Calculated properties

Compound & Space group & Theory & Energy above hull [meV/atom] & Cohesive energy [eV/atom] & States at Fermi level [per eV per atom] & Unenhanced Sommerfeld coefficient [mJ/(mol K²)] & Density [g/cm³] & Formation energy with spin-orbit coupling [eV/atom] \\
\hline
AlIrO4 & Cmmm & r2SCAN & 41 & 5.52 & 0.03 & 0.48 & 7.96 & -1.861 \\
Sc2CoAu & P4/mmm & r2SCAN & 0.0 & 4.66 & 0.43 & 4.08 & 8.20 & -0.622 \\